Calculated properties

Calculations on AgCuZnGeTe4 [No. 82] with r2SCAN+rVV10 yield an average phonon frequency of the Ag atoms of 89 cm^-1, an average phonon frequency of the Cu atoms of 133 cm^-1, an average phonon frequency of the Zn atoms of 128 cm^-1, an average phonon frequency of the Ge atoms of 171 cm^-1 and an average phonon frequency of the Te atoms of 114 cm^-1.
Calculations on InTaS2 [P-6m2] with r²SCAN yield an average phonon frequency of the In atoms of 63 cm^-1, an average phonon frequency of the Ta atoms of 147 cm^-1 and an average phonon frequency of the S atoms of 309 cm^-1.
Calculations on CuCo3Sn2S8 [Imm2] with r²SCAN yield an average phonon frequency ⟨ω⟩ of 233 cm^-1, a first-moment Debye temperature of 446 K, a widest phononic band gap of 0 cm^-1, a ZPVE of 43.3 meV atom⁻¹ and a specific heat at constant volume at 298 K of 0.423 J/(g K).
With r2SCAN+rVV10, we obtain for Cd4TeS3 [No. 160] an average phonon frequency of the Cd atoms of 98 cm^-1, an average phonon frequency of the Te atoms of 116 cm^-1 and an average phonon frequency of the S atoms of 240 cm^-1.
With r2SCAN+rVV10, we obtain for In5As3S3 [Pmm2] an average phonon frequency of the In atoms of 121 cm^-1, an average phonon frequency of the As atoms of 179 cm^-1 and an average phonon frequency of the S atoms of 224 cm^-1.
With r2SCAN+rVV10, we obtain for the barium bismuth iron sulfide Ba2BiFeS5 [No. 62] an average phonon frequency of the Ba atoms of 84 cm^-1, an average phonon frequency of the Bi atoms of 78 cm^-1, an average phonon frequency of the Fe atoms of 219 cm^-1 and an average phonon frequency of the S atoms of 210 cm^-1.
With r²SCAN, we obtain for trippkeite CuAs2O4 an average phonon frequency of the Cu atoms of 211 cm^-1, an average phonon frequency of the As atoms of 223 cm^-1 and an average phonon frequency of the O atoms of 431 cm^-1.
With r²SCAN, we obtain for alpha-Zr2N2S an average phonon frequency of the Zr atoms of 210 cm^-1, an average phonon frequency of the N atoms of 535 cm^-1 and an average phonon frequency of the S atoms of 231 cm^-1.